Calculations on monoclinic K₂Cu₂Br₇ (space group C2/m) with r²SCAN+rVV10 yield a closest Cu–Br contact distance of 2.41 angstrom and a closest K–Br contact distance of 3.38 angstrom.